Simulation summary

O4 Os1 Sr1 [Pbcm] by DFT (r2SCAN) → net moment 0.00 μB/atom
Cl3 Cs1 Pd1 [Ibam] by r²SCAN+rVV10 → rms displacement along one axis at 298 K (Cs) 0.180 Å, rms displacement along one axis at 298 K (Pd) 0.167 Å, rms displacement along one axis at 298 K (Cl) 0.204 Å
Li2BeGeO4 [I-4] by DFT (r2SCAN) → energy above hull 18 meV/atom, cohesive energy 5.13 eV/atom, density 3.56 g/cm³
Y3Ni2IrIn3 [P-62m] by DFT (r2SCAN) → colour CIELAB (L*) 76, colour CIELAB (a*) 0.00, colour CIELAB (b*) -2, colour CIELAB (C*) 2
perovskite LuGaO$_{3}$, T = 600 K by DFT (r2SCAN) → lattice thermal conductivity 3.3 W/(m K), isotopically pure lattice thermal conductivity 3.3 W/(m K), lattice thermal conductivity in 100 nm grains 2.7 W/(m K), lattice thermal diffusivity 0.90 mm²/s, isochoric heat capacity 3.63 MJ/(m³ K), heat capacity weighted anharmonic linewidth percent of frequency 5.3
Ca1 F12 Nb2 [C2] by r²SCAN+rVV10 and r²SCAN → largest shear thickness coupling k2 1.7 %, largest clamped film e31f 0.16 C/m², largest harvesting figure 0.48 GPa
H4 La1 N1 O8 S2 [P2$_{1}$/m] by DFT (r2SCAN) → density 3.26 g/cm³
Ga2 Mn6 Si3 Sn1 [Cmmm] by vdW-DF-cx (remark: doubtful: it includes the strain energy of another functional's geometry) → energy of formation -0.15 eV/atom